Computed values

Al0.1875Ga0.8125P/In0.25Ga0.75P on GaP(001) | HSE06 + spin-orbit coupling | electron barrier from the first layer into the second: 0.029 eV | hole barrier from the first layer into the second: -0.240 eV | theoretical first layer's gap: 2.233 eV | theoretical second layer's gap: 2.022 eV
W2MnB2 in P4/mbm | r²SCAN+DMFT at 600 K with a fixed double counting, paramagnetic | paramagnet's gap by DMFT: 0.0 eV | instantaneous local moment by DMFT: 2.326 μB